At the DFT-r2SCAN level, LaNiGa (space group C2/m) shows an absorption of a small sphere in water (400 to 700 nm) of 16 μm²/μm³ and an absorption of a small sphere in water (700 to 1350 nm) of 5.1 μm²/μm³.